{"compound": "CsBe3CoF9", "space_group": "P-6c2", "method": "PBE+U", "remark": "another spin order may be lower", "magnetic moment [μB per formula unit]": 3.00}
{"compound": "CLaMo2Si2", "space_group": "P4/mmm, no. 123", "method": "r²SCAN", "magnetic moment per formula unit [μB]": 0.00}
{"compound": "O8W3Zn3", "space_group": "R3m, no. 160", "method": "r²SCAN", "magnetic moment [μB per formula unit]": 0.00}
{"compound": "La3O12Sc4Y", "space_group": "Pm, no. 6", "method": "HSE06", "total magnetic moment [μB/formula unit]": 0.00}
{"compound": "t-hafnium oxide", "method": "PBEsol", "total spin moment [μB per formula unit]": 0.00}
{"compound": "ReS4Ta", "space_group": "P-6m2, no. 187", "method": "LDA", "magnetic moment per formula unit [μB]": 0.00}
{"compound": "Co2FeY", "space_group": "R-3m, no. 166", "method": "PBE", "net magnetic moment [μB/formula unit]": 4.49}
{"compound": "CsHf4Sc10Te24", "space_group": "C2/m, no. 12", "method": "r2SCAN+rVV10", "magnetic moment [μB/formula unit]": 0.00}
{"compound": "S3SbSc", "space_group": "Pnma, no. 62", "method": "HSE06+D3", "total magnetic moment [μB per formula unit]": 0.00}
{"compound": "PbMg15Zn16S32", "space_group": "I-4m2", "method": "r2SCANh", "net magnetic moment [μB/formula unit]": 0.00}
{"compound": "D019 Fe3Sn", "space_group": "P63/mmc", "method": "r²SCAN", "magnetic moment [μB per formula unit]": 7.98}
{"compound": "FeMoO4Zn", "space_group": "Imma, no. 74", "method": "r2SCAN+U", "magnetic moment per formula unit [μB]": 0.00}
{"compound": "CsGe8H", "space_group": "P21/m, no. 11", "method": "r²SCAN", "total magnetic moment [μB/formula unit]": 0.00}
{"compound": "TiReFeCo", "space_group": "P4mm", "method": "PBEsol", "remark": "another spin order may be lower", "net magnetic moment [μB per formula unit]": 2.42}
{"compound": "Sm4Ni4O11", "space_group": "P-1", "method": "r2SCAN+U", "remark": "4f moments left out", "total spin moment [μB/formula unit]": 4.00}
{"compound": "Fe5O6", "space_group": "P1, no. 1", "method": "r2SCAN+U+rVV10", "net moment m per formula unit [μB]": 0.00}